Compound, Symmetry, Theory, Remark, Result
gallium arsenate (GaAsO4), "I-4, No. 82", HSEsol, -, net moment 0.00 μB/formula unit
Mg6CoO8, "Fm-3m, No. 225", DFT (r2SCAN), the magnetic order is undecided, magnetic moment 0.00 μB per formula unit